TiSi in P4/mmm; PET-OMat-S (machine-learned potential); unit cell volume (Z = 1) 28.97 Å³